Computed values

Task: estimate the HSE06 result for Cl on O's site in amorphous Ga2O3 (mean over sites, Fermi level at the valence band's top, against Cl2 molecules and O2 molecules) (remark: this method failed its lab check; a learned potential made the glass).
Answer: ΔHf of the defect, charge state +1 -0.43 eV